First-principles data

r2SCAN+DMFT at 600 K run on tetragonal Sr₂CoO₄ [I4/mmm] finished: magnetic-ion character at the poorer band edge in DMFT, set to 0 if gapless or if a wide band determines the gap = 70 %
PBEsol+DMFT at 600 K with a fixed double counting run on monoclinic CoPd₇Ga₄ [P2₁/m], double counting: fixed, bands: pbesol, kelvin: 600 finished: magnetic-ion character at the poorer band edge in DMFT, set to 0 if gapless or if a wide band determines the gap = 0.00 %